{"compound": "YInTeO6", "space_group": "P312", "method": "r2SCAN", "conventional cell volume [Å³]": 118.7, "number of formula units Z": 1, "volume per atom [Å³]": 13.19}